1. NbHfBa2O6 (P4/mmm, No. 123): MACE-MPA-0 (machine-learned potential) unit cell volume 146.3 Å³, number of atoms in the cell 10
2. La2SI2 (R-3m): rev-vdW-DF2 volume of the conventional unit cell (hexagonal axes, 15 atoms) 505.2 Å³
3. Ba2GeN (Pnma): r²SCAN+rVV10 unit cell volume (16 atoms) 440.3 Å³
4. calcite-type FeCO3: r²SCAN+U unit cell volume (hexagonal axes) 293.7 Å³, number of atoms in the cell 30
5. Hf9W4B (P63/mmc): r2SCAN unit cell volume 539.8 Å³, number of atoms in the cell 28
6. GaRh2Hf (I4/mmm, No. 139): PET-OMat-S (machine-learned potential) unit-cell volume (8 atoms) 124.8 Å³
7. Zn2Cd5S7 (R3m, No. 160): PET-OMat-S (machine-learned potential) unit cell volume (hexagonal axes, 42 atoms) 1025 Å³
8. TaYMgSrO6 (F-43m, No. 216): r2SCAN unit cell volume 489.4 Å³, number of atoms in the cell 40, volume per atom 12.23 Å³
9. Sc2Te3 (R-3): PBEsol volume of the conventional unit cell (hexagonal axes) 866.8 Å³, number of formula units Z 6
10. GaPd2Gd (Pnma, No. 62): r2SCAN unit cell volume (Z = 4) 295.7 Å³
11. ZnHg2CdS4 (P3m1, No. 156): MACE-MPA-0 (machine-learned potential) unit cell volume 201.0 Å³, number of formula units Z 1
12. PbCdPt (P-43m, No. 215): RPBE volume of the unit cell (Z = 4) 304.2 Å³